Simulation summary

compound, symmetry, system, lab value, functional, remark, result
orthorhombic LaAgGa2, #63, -, -, r²SCAN, -, imaginary part of the dielectric constant due to interband transitions at 0.5 eV 70; imaginary part of the dielectric constant due to interband transitions at 0.75 eV 38; imaginary part of the dielectric constant due to interband transitions at 1 eV 28; imaginary part of the dielectric constant due to interband transitions at 1.25 eV 29; imaginary part of the dielectric constant due to interband transitions at 1.5 eV 29; imaginary part of the dielectric constant due to interband transitions at 2 eV 25
monoclinic PdTeSe, #14, uniaxial [010] strain of +1.6%, -, r2SCAN+rVV10, without LO-TO splitting, highest Γ-point phonon frequency 221 cm^-1
antifluorite Na2O (111)/tetragonal SnO2 (100) interface, -, -, -, r2SCAN+rVV10, -, W_sep 0.686 J/m²; shortest interatomic distance across the interface 2.26 Å; interfacial dipole shift -2.99 eV
monoclinic BaP3, #12, "P-site Ge (Ge_P), 4i, frac. coords. 0.41 0 0.02, growth conditions minimizing the defect's E_form", -, r2SCAN+rVV10 with HSE06 band edges, -, ΔE_f(q = +1) with the Fermi energy at the VBM 0.74 eV; ΔE_f(q = 0) with the Fermi energy at the VBM 0.91 eV; ΔE_f(q = -1) with the Fermi energy at the VBM 1.39 eV
cubic Fe (110)/hexagonal AgCoO2 (10-10) interface, -, -, -, r2SCAN+rVV10, this method failed a lab check: work of separation, W_sep 2.73 J/m²
tetragonal Zr2RuAu, #123, -, -, r²SCAN, -, E_form -0.58 eV/atom
Ba2(HF)3(AsF6)(BF4)2F, P63/mmc, -, -, r²SCAN, -, hull distance 0.0 meV atom⁻¹; cohesive energy E_c 4.54 eV/atom; density 3.29 g cm⁻³
ZnTe, F-43m, Ta on Zn's site, -, DD-RSH-CAM, -, PL band width W(300 K) for hole capture by the 0 state 0.28 eV
trigonal Pa2NpO6, #164, -, -, r²SCAN, -, calculated total gap width in the non-metallic spin channel 0.35 eV
monoclinic LaAs2P, #6, -, -, r2SCAN+SOC, "The undoped crystal's own electrons and holes change the coefficient by 10 μV/K or more up to 10¹⁹ per cm³ at 300 K, up to 10²⁰ at 600 K and up to 10²¹ at 900 K, and the second set's often at heavier doping and lower temperature too. Those values, of which some even have their sign reversed, hang on the overlap, and on giving electrons and holes the same relaxation time. r2SCAN can close a real gap. HSE06 gives these bands no gap", relaxation-time-normalized electrical conductivity of the undoped crystal at 300 K 2.7 ×10¹⁸ per Ω m s; relaxation-time-normalized electrical conductivity of the undoped crystal at 600 K 7.8 ×10¹⁸ per Ω m s; relaxation-time-normalized electrical conductivity of the undoped crystal at 900 K 15 ×10¹⁸ per Ω m s
tetragonal Sr2Pt4Sb3As, #115, -, -, r²SCAN, -, free-carrier plasma energy without interband screening 4.10 eV; smallest principal Drude plasma energy ħω_p 2.69 eV; lowest-energy plasmon 14.07 eV; plasmonic figure of merit −ε′/ε″ at 633 nm 0.30; solar absorptance α_s (opaque) 42 %; luminous transmittance T_lum for a 10 nm thin film 40 %
Ni2CoIn3, Cmmm, on the lattice of Ni2AuIn3, -, HISS, -, electronic DOS in a window of about ±0.2 eV centered on the Fermi energy 0.308 states/eV per atom; spin polarization near the Fermi level -22.90 %; largest local magnetic moment (spin contribution) 1.935 μB
alpha-ZrI2, P21/m, "sheet, 1 layer", -, HSE06+D3, -, cleavage energy E_cl 0.19 J/m²
rhombohedral Ga7Se10, #155, "Se-site Cl (Cl_Se), crystallographic site 9d, x/a = 0.59, y/b = 0, z/c = 0", -, r2SCAN+rVV10 with HSE06 band edges, further charges may be stable, PL band width W(300 K) for hole capture by the -1 state 0.45 eV
D022 VPd3, I4/mmm, -, "a = 3.847, c = 7.753 Å (D022)", GGA-PBEsol, -, unit-cell parameter a 3.814 Å; lattice parameter c 7.703 Å; density 10.97 g cm⁻³; mean nearest-neighbour distance 2.697 Å
cubic RhAs3, #204, -, bulk modulus = 130 GPa (skutterudite), optB88-vdW, -, bulk modulus B 115 GPa
tetragonal TiRh4Al5, #123, -2.25% equibiaxial strain in (001), -, SCAN, -, calculated band-gap energy 0.00 eV
tetragonal HfTiPd2, #123, -, -, r²SCAN, -, D(E_F) with spin-orbit interaction 0.69 per eV per atom
monoclinic Cs6ZnFeO5, #8, -, -, r2SCAN+U+rVV10, -, average Bader charge of Cs 0.78 e; average Bader charge of Zn 1.07 e; average Bader charge of Fe 1.14 e; average Bader charge of O -1.37 e
monoclinic ZrS3, #11, "S-site P (P_S), at (0.03, 0.25, 0.83) on a 2e lattice site", -, HSE, -, ε(3+/2+) − E_v 0.38 eV; E_c − ε(3+/2+) 1.60 eV; ε(2+/+) − E_v 0.47 eV; E_c − ε(2+/+) 1.51 eV; ε(+/0) − E_v 1.17 eV; E_c − ε(+/0) 0.81 eV
Ba2Y3Se6, C2/m, -, -, r2SCAN+rVV10, -, Fermi-level DOS projected onto Ba 5d orbitals (per eV per Ba atom) 0.41; Fermi-level DOS projected onto Y 4d orbitals (per eV per Y atom) 0.58; Fermi-level DOS projected onto Se 4p orbitals (per eV per Se atom) 0.037
α-ZnP2O6, -, "O-site S (S_O), on the 8f position with (x, y, z) = (0.12, 0.07, 0.66)", -, HSE, -, ε(2+/0) − E_v 1.58 eV; E_c − ε(2+/0) 5.50 eV
orthorhombic SrCoPdAl5, #44, -, -, r²SCAN, -, d_NN(Co–Al) 2.24 Å; d_NN(Pd–Al) 2.39 Å; d_NN(Sr–Pd) 3.33 Å
monoclinic Rb2AsHCl6, #8, -, -, r2SCAN+rVV10 shifted to the HSE06 gap, -, index of refraction for 589 nm light polarized perpendicular to the bc-plane 1.84; n_b(589 nm) 1.94; index of refraction along c at a wavelength of 589 nm 1.95
trigonal CsPbHoCl6, #149, -, -, r2SCAN+rVV10, -, hole effective mass in the ab plane 6.7 m₀; hole eff. mass (c direction) 23 m₀
orthorhombic LaAu2In4, #62, -, -, r²SCAN, -, C44 39.9 GPa; C55 32.1 GPa; C66 34.3 GPa
hexagonal Zr5Si3 (10-10)/hexagonal WSe2 (0001) interface, -, -, -, r2SCAN+rVV10, -, shortest interatomic distance across the interface 2.70 Å; interfacial dipole shift -0.68 eV
tetragonal In2GaPSb2, #115, -, -, PET-OMat-S (machine-learned potential), -, bulk modulus B 45 GPa
tetragonal FePt2Ga, #123, -, -, PET-OMat-S (machine-learned potential), -, C44 60.07 GPa; isotropic Poisson ratio (VRH) 0.316; v_L (polycrystal) 3.804 km s⁻¹; isotropic aggregate V_S 1.975 km s⁻¹; elastic Debye temperature θ_D 269.7 K
orthorhombic GdRu2Al10, #63, -, -, r²SCAN, -, C44 77.2 GPa; C55 77.6 GPa; C66 58.3 GPa
monoclinic Ra2VF6, #14, -, -, r2SCAN+U, -, Weiss temperature -0.67 K
2H β-GaSe, -, "Se-site N (N_Se), under the most favorable growth conditions for the defect", -, r2SCAN+rVV10 with HSE06 band edges, -, formation energy (E_F = E_g/2) 1.49 eV